Simulation summary

r²SCAN gives FeRh$_6$Pt$_2$ [P4$_2$/mnm] a net moment of 0.00 μB/atom.